Simulation summary

r2SCAN+U gives the (10-14) surface of zinc nickel oxide (ZnNiO2) [No. 166] a VBM depth below vacuum of 5.06 eV.
r2SCAN+rVV10 predicts that P-3m1 Co2AlSi2(11-20) on P6/mmm TaB2(0001) has an ideal work of separation of 4.50 J/m^2, a minimum distance across the interface d_min of 2.43 Å and a contact potential of 0.106 eV.
hybrid DFT (HSE06) predicts that a Li atom occupying a Cd lattice site in CdInPSe [No. 160] has a (0/-) CTL above the VBM of 0.05 eV and a (0/-) CTL below the CBM of 1.31 eV.
DFT (r2SCAN) gives Ag4Au4Sn [I4/mmm] a single-crystal elastic constant C11 of 168 GPa, a single-crystal elastic constant C12 of 81.5 GPa, a single-crystal elastic constant C13 of 102 GPa, a single-crystal elastic constant C33 of 136 GPa, a single-crystal elastic constant C44 of 28.6 GPa and a single-crystal elastic constant C66 of 9.3 GPa.
r2SCAN+rVV10 gives a R-3m nickel chloride (0001)/Fd-3m zinc gallate (111) junction an ideal work of separation of 0.559 J/m^2, a minimum distance across the interface d_min of 2.26 Å and an interface dipole barrier of -0.190 eV.
DFT-PBEsol gives cesium barium bismuth oxide (CsBa2Bi2O7) [No. 139] a mass density of 7.52 g/cm³, an energy above the convex hull of competing phases of 13 meV/atom and a density of states at the Fermi level of 0.11 per eV per atom.
r2SCAN with HSE06 band edges predicts that an O vacancy in barium titanium oxide (Ba4Ti3O10) [No. 42] (site 8c at 0 0.07 0.52) (remark: further charges may be stable) has a number of unpaired electrons per defect of charge +2 of 0.00 and a number of unpaired electrons per defect of charge +1 of 1.
DFT (r2SCAN) predicts that intermetallic Ba3AgSn [No. 11] has a Ba 5d contribution to N(EF) in states per eV per Ba atom of 0.47, an Ag 4d contribution to N(EF) in states per eV per Ag atom of 0.012, a Sn 5s contribution to N(EF) in states per eV per Sn atom of 0.029 and a Sn 5p contribution to N(EF) in states per eV per Sn atom of 0.18.
Boltzmann equation in r2SCAN gives lutetium bismuth oxide (LuBiO2) [No. 166] (remark: without scattering by electrons; metallic, and in good metals electrons carry most of the heat; the lattice part leaves out scattering by electrons, so may be too high) a lattice thermal conductivity anisotropy ratio κ_max/κ_min at 300 K (BTE, r2SCAN) of 1.11, a smallest principal value of the lattice thermal conductivity tensor at 300 K calculated with the r²SCAN functional of 6.68 W m⁻¹ K⁻¹ and a κl,avg (300 K, phonon BTE, r2SCAN) of 7.16 W m⁻¹ K⁻¹.
DFT (r2SCAN) predicts that TaPd3 on InGaP2(110) has an interface energy per unit area of 0.42 J/m^2.
DFT (r2SCAN) predicts that copper niobium oxide (CuNbO3) [No. 62] has a m*_DOS (electrons) of 2.2 m₀, an effective density of states in the conduction band at 300 K of 8.1e+19 per cm³, an energy separation to the next conduction band of 0.00 eV, an effective mass of holes of 5.9 m₀, a hole DOS mass mdh of 11 m₀ and an effective density of states for holes at T = 300 K of 9.5e+20 per cm³.
In the lab, Ni (Fm-3m) shows a Young's modulus of 207 GPa. In the lab, Ni (fcc, Fm-3m) shows a Poisson's ratio of 0.3, a density of 8.9 g/cm³ (298 K) and a bulk modulus of 188 GPa (0 K). DFT (r2SCAN) predicts that Ni [No. 166] has a tensile modulus of 264 GPa, a Poisson's ratio of 0.29, a mass density of 9.23 g/cm³, an incompressibility K of 213 GPa and a universal elastic anisotropy (AU) of 0.24.
DFT (r2SCAN) predicts that Y3Zn3Ga2 [Cmcm] has an Y 4d contribution to N(EF) in states per eV per Y atom of 0.73, a Zn 3d contribution to N(EF) in states per eV per Zn atom of 0.013, a Ga 4s contribution to N(EF) in states per eV per Ga atom of 0.015 and a Ga 4p contribution to N(EF) in states per eV per Ga atom of 0.27.
DFT (r2SCAN) gives intermetallic Fe2TiGa [No. 225] a 4p orbital population per Ga atom (occupied states) of 2.9 and an EF-referenced center of mass of the occupied Ga 4p partial DOS of -3.35 eV.
DFT (r2SCAN) gives a neutral Ge vacancy in ordered Ge0.1875Si0.8125 [No. 1] (site 1a at 0.87 0.67 0.36, Ge-rich) (remark: ends as Si on Ge's site beside a vacancy of Si) an E_f of 3.81 eV.
r2SCAN+SOC predicts that cobalt chloride (CoCl2) [No. 164] (remark: doubtful: it includes the strain energy of another functional's geometry) has a relative energy vs. the R-3m polymorph of 0.30 meV/atom.
hybrid DFT (HSE06) predicts that a Ge atom occupying a Si lattice site next to an O interstitial defect in beta-Si3N4 has an Eb for Ge_Si⁰ + O_i⁰ → (Ge_Si–O_i)⁰ (energy released on pairing) of 0.01 eV.
r2SCAN+rVV10 predicts that Th3P4-type Th3As4 has an average self-force constant of Th of 144 N/m and an average self-force constant of As of 113 N/m.
r2SCAN+rVV10 predicts that ordered Ge0.75Si0.25 [No. 115] has an elongation of the equilibrium crystal shape of 1, a flatness of the equilibrium crystal habit of 1.02, a mean surface energy of the equilibrium morphology of 1.36 J/m^2, a formation energy ΔEf for a 5 nm crystallite of 0.237 eV/atom, a sphericity of the Wulff shape of 0.97 and a contribution of {001} to the surface area of the equilibrium crystal shape (ECS) of 2.1 %.
DFT (r2SCAN) predicts that ScFe4B [P6/mmm] (remark: metallic, and in good metals electrons carry most of the heat) has a K/μ of 1.80, a longitudinal speed of sound of 6.72 km/s, a shear wave velocity of 3.80 km/s, a Debye-averaged speed of sound of 4.23 km/s, a Debye temperature of 544 K and an amorphous limit of the lattice thermal conductivity of 1.5 W m⁻¹ K⁻¹.
r2SCAN+U predicts that manganese palladium oxide (Mn2Pd3O8) [No. 12] (at 600 K) has a lattice thermal conductivity κL of 7.7 W m⁻¹ K⁻¹, a κL (isotopically pure) of 7.8 W m⁻¹ K⁻¹, a lattice thermal conductivity at a grain size of 100 nm of 5.2 W m⁻¹ K⁻¹, a phonon thermal diffusivity of 2.4 mm²/s, a volumetric specific heat at constant volume of 3.26 MJ/(m³ K) and a heat-capacity-weighted phonon–phonon linewidth in per cent of frequency of 2.3.
r2SCAN+rVV10 predicts that intermetallic BaPt2SnBi [No. 11] has a free-carrier plasma frequency of 3.54 eV, a Fermi velocity vF (rms) of 5.20 ×10⁵ m/s, a λ × ρ0 of 22.9 ×10⁻¹⁶ Ω m², a lowest Drude plasma frequency of 2.26 eV, a maximum Drude plasma frequency of 4.28 eV and a best-axis ρλ of 16.3 ×10⁻¹⁶ Ω m².
r2SCAN+rVV10 predicts that Zr8ON2 [No. 12] has a net magnetic moment μ of 0.00 μ_B/atom.
DFT (r2SCAN) predicts that MnV2S4 [C2/m] has an electron effective mass in a direction tilted 7 degrees from the c axis of 0.79 m₀, an electron m* (∥ b) of 2.8 m₀ and a me* at 7° from the (100) plane normal of 2.8 m₀.